First-principles data

When yttrium disulfide (YS₂) (#14) is calculated with PBE, the unit cell volume is 242.5 Å³, the number of atoms in the cell is 12 and the volume per atom is 20.21 Å³. We ran r2SCAN+D3(BJ) on Zr₃TeS₅ (#157) and found that its unit cell volume (Z = 1) is 222.1 Å³. We ran EAM (force field) on iron palladium (FePd) (#166) and found that its unit cell volume (hexagonal axes) is 79.69 Å³, its number of atoms in the cell is 6 and its volume per atom is 13.28 Å³. When 2H-vanadium(IV) selenide (#194) is calculated with r2SCAN+rVV10, the unit cell volume (Z = 2) is 123.7 Å³. We ran PBEsol on NaAg2TlSe2 (P-3m1) and found that its unit cell volume (Z = 1) is 140.5 Å³ and its volume per atom is 23.42 Å³. When Sn₃Ge₂C (#119) is calculated with LDA, the unit cell volume (Z = 2) is 282.3 Å³ and the volume per atom is 23.52 Å³. We ran PET-OMat-S (machine-learned potential) on BaSrHf₂O₆ (#225) and found that its unit cell volume is 580.2 Å³ and its number of formula units Z is 4. When LaLi₅F₈ (#119) is calculated with PET-MAD-S 1.6 (machine-learned potential), the unit cell volume is 306.8 Å³ and the number of atoms in the cell is 28. We ran SevenNet-l3i5 (machine-learned potential) on BaAl₂ZrO₆ (#155) and found that its unit cell volume (hexagonal axes, Z = 3) is 334.3 Å³. We ran HSE06 on NbRuMo₄ (#65) and found that its unit cell volume (12 atoms) is 185.1 Å³. We ran PBE+D3(BJ) on Zr₂HfSnTe₈ (#10) and found that its unit cell volume (Z = 1) is 358.0 Å³. We ran r²SCAN on Sc₄HfN₅ (#71) and found that its unit cell volume is 227.6 Å³ and its number of atoms in the cell is 20. We ran r²SCAN on SrN2 (I4/mmm) and found that its unit cell volume (Z = 2) is 91.27 Å³. We ran r²SCAN on Na₂C₂O₄(CO₃) (#11) and found that its unit cell volume (Z = 2) is 329.3 Å³. We ran revTPSS on YNbGe (#129) and found that its unit cell volume (Z = 2) is 125.1 Å³. We ran r2SCAN+D4 on Si6As8Se3 (P3m1) and found that its unit cell volume (Z = 2) is 822.8 Å³.